According to r²SCAN+rVV10, Co2FeRuS5 (Pca21) has a cell volume V (Z = 8) of 1211 Å³.
According to MACE-MPA-0+D3(BJ) (machine-learned potential), ordered Si0.5Sn0.5 (Imm2) has a unit-cell volume (12 atoms) of 318.0 Å³.
At the r2SCAN level, NbPt (P2/m) shows a unit cell volume of 97.13 Å³ and a number of formula units Z of 3.
According to r2SCAN, CaB2C6 (Fmm2) has a volume of the unit cell (36 atoms) of 409.3 Å³.